Simulation summary

Crystal  Theory  Remark  Result
titanium nitride (100)/hexagonal cadmium sulfide (10-10) junction  r2SCAN+rVV10  this method failed a lab check: work of separation  interface separation energy 0.674 J/m^2
beryllium(0001)/CuBS2(101) junction, fit 3  r2SCAN+rVV10  this method failed a lab check: work of separation  interface separation energy 1.56 J/m^2
hexagonal carbon(0001)/indium arsenide (110) junction  r2SCAN+rVV10  this method failed a lab check: work of separation  interface separation energy 0.233 J/m^2
dysprosium dihydride (110)/titanium(III) oxide (01-12) junction  r2SCAN+rVV10  -  interface separation energy 1.66 J/m^2; smallest cross-interface atomic separation 2.00 Å; ΔΦ (DyH2 relative to Ti2O3) -1.14 eV
Cu3Sn(100)/Mg2PN3(100) junction  r2SCAN+rVV10  this method failed a lab check: work of separation  interface separation energy 1.21 J/m^2
Y6WO12(10-11)/yttrium orthosilicate (20-1) junction  r2SCAN+rVV10  -  interface separation energy 1.85 J/m^2; smallest cross-interface atomic separation 2.17 Å; interface dipole potential step ΔV -1.91 eV
palladium(100)/zirconium disilicide (010) junction, fit 3  r2SCAN+rVV10  -  interface separation energy 5.07 J/m^2; smallest cross-interface atomic separation 2.32 Å; ΔΦ (Pd relative to ZrSi2) -0.248 eV
P63/mmc Co(0001) on Fm-3m Cu(111)  r2SCAN+rVV10  -  interface separation energy 4.06 J/m^2; smallest cross-interface atomic separation 2.52 Å; ΔΦ (Co relative to Cu) 0.02 eV
R-3m Ba2PCl(10-14) on Pm-3m BaSnO3(100)  r2SCAN+rVV10  -  interface separation energy 1.82 J/m^2; smallest cross-interface atomic separation 2.53 Å; interface dipole potential step ΔV -0.653 eV
Ti2AlN(0001)/cuprous oxide (111) junction  r2SCAN+rVV10  this method failed a lab check: work of separation  interface separation energy 5.47 J/m^2
Fm-3m ScAs(100) on Fm-3m MgO(100)  r2SCAN+rVV10  this method failed a lab check: work of separation  interface separation energy 0.520 J/m^2
Cmcm CaAg(111) on Pnma Co2Si(001)  r2SCAN+rVV10  -  interface separation energy 2.62 J/m^2; smallest cross-interface atomic separation 2.60 Å; ΔΦ (CaAg relative to Co2Si) -1.56 eV
Pnma YCrO3(100) on R-3c InF3(10-14)  r2SCAN+rVV10  -  interface separation energy 2.92 J/m^2; smallest cross-interface atomic separation 2.00 Å; interface dipole potential step ΔV -1.69 eV
Hf3Si2(100)/Ga2AsP(001) [zincblende (100)] junction  r2SCAN+rVV10  this method failed a lab check: work of separation  interface separation energy 2.75 J/m^2
germanium selenide (100)/rhombohedral alumina(01-12) junction  r2SCAN+rVV10  -  interface separation energy 0.46 J/m^2; smallest cross-interface atomic separation 2.72 Å; interface dipole potential step ΔV 0.20 eV
lanthanum(111) bonded to silicon carbide (110) (zinc blende structure)  r2SCAN+rVV10  this method failed its lab check  work of interfacial separation per unit area 3.18 J/m^2; min(W_sep, 2γ_metal) 1.70 J/m^2; θc 0 deg
hexagonal carbon(0001)/tantalum pentoxide (100) junction  r2SCAN+rVV10  this method failed a lab check: work of separation  interface separation energy 0.31 J/m^2
Ag(111) on O-ended PdCoO2(0001) (delafossite structure)  r2SCAN+rVV10  -  work of interfacial separation per unit area 2.53 J/m^2; min(W_sep, 2γ_metal) 2.48 J/m^2; θc 0 deg; film–substrate separation 2.09 Å
P6/mmm CoSn(0001) on I41/amd NbBO4(110)  r2SCAN+rVV10  this method failed a lab check: work of separation  interface separation energy 1.75 J/m^2
P42/nmc HfO2(001) on Fm-3m BaO(100)  r2SCAN+rVV10  -  interface separation energy 0.377 J/m^2; smallest cross-interface atomic separation 2.89 Å; interface dipole potential step ΔV 0.553 eV
silver(111)/calcium carbonate (10-11) junction  r2SCAN+rVV10  this method failed a lab check: work of separation  interface separation energy 0.432 J/m^2
Ta(110) on BeAl2O4(101) (olivine structure)  r2SCAN+rVV10  this method failed a lab check: a work of adhesion's change between two substrates  work of interfacial separation per unit area 2.06 J/m^2; min(W_sep, 2γ_metal) 2.06 J/m^2; θc 106 deg
Pt2Te3(0001)/titanium disilicide (001) [Fddd] junction  r2SCAN+rVV10  -  interface separation energy 1.05 J/m^2; smallest cross-interface atomic separation 2.69 Å; ΔΦ (Pt2Te3 relative to TiSi2) 1.01 eV
KHoS2(10-14)/lead zirconate (100) junction  r2SCAN+rVV10  -  interface separation energy 0.837 J/m^2; smallest cross-interface atomic separation 2.17 Å; interface dipole potential step ΔV -0.598 eV